First-principles data

trichromium silicide (100) on a Ba2ZrS4 (001) substrate by r2SCAN+rVV10 → shortest distance across 2.32 Å, interface dipole 1.61 eV
I41md NbAs(001) on Fd-3m MgCu2(111), fit 3 by r2SCAN+rVV10 → shortest distance across 2.45 Å